DFT results

Calculations on Lu2YN3 (No. 71) with DFT (PBEsol) yield a cell volume V of 160.9 Å³ and a number of atoms in the cell of 12.
Calculations on Zr4Pb4C5Ge3 (No. 156) with rev-vdW-DF2 yield a unit cell volume (Z = 1) of 339.7 Å³ and a volume per atom of 21.23 Å³.
With DFT-LDA, we obtain for HfTiN2H2 (P4mm) a cell volume V of 59.89 Å³ and a number of formula units Z of 1.
With r²SCAN+D4, we obtain for Sb4STe5 (No. 8) a cell volume of 637.2 Å³, a number of atoms in the cell of 20 and a volume per atom of 31.86 Å³.
With DFT (PBE), we obtain for ScYN2 (C2) a conventional cell volume (Z = 6) of 315.7 Å³ and a volume per atom of 13.16 Å³.
With DFT-LDA, we obtain for BeZn2HgTe4 (No. 111) a cell volume of 216.9 Å³ and a number of formula units Z of 1.
Calculations on distrontium copper trioxide (No. 47) with r2SCAN meta-GGA yield a unit cell volume (12 atoms) of 174.2 Å³.
With optB88-vdW, we obtain for ditantalum pentoxide (No. 65) a volume of the conventional unit cell of 192.9 Å³, a number of formula units Z of 2 and a volume per atom of 13.78 Å³.
With DFT-LDA, we obtain for TlAlO2 (No. 194) a unit cell volume of 97.34 Å³, a number of atoms in the cell of 8 and a volume per atom of 12.17 Å³.
With MACE-MPA-0 (machine-learned potential), we obtain for RuRhAl2 (No. 225) a cell volume of 216.1 Å³, a number of atoms in the cell of 16 and a volume per atom of 13.51 Å³.
With r²SCAN+rVV10, we obtain for SiH (No. 164) a volume of the unit cell (Z = 2) of 64.72 Å³.
Calculations on Fe2Pd6CuAg (No. 8) with PET-OMat-S (machine-learned potential) yield a volume of the unit cell (Z = 2) of 293.6 Å³.
Calculations on In4GaAlN6 (No. 8) with DFT (PBEsol) yield a cell volume V (24 atoms) of 328.9 Å³ and a volume per atom of 13.70 Å³.
Calculations on WTi2 (No. 139) with EAM (force field) yield a volume of the conventional unit cell of 101.8 Å³ and a number of formula units Z of 2.
Calculations on VRh (No. 221) with OFR2 yield a unit cell volume (2 atoms) of 27.43 Å³.
Calculations on Zn2SSe (I-42d) with HSE06 hybrid DFT yield a conventional cell volume of 344.0 Å³ and a number of formula units Z of 4.